Simulation summary

r²SCAN run on hexagonal LiO, -0.5% uniaxial strain along [11-20] (remark: doubtful) finished: c-axis lattice thermal conductivity at room temperature = 6.004 W/m-K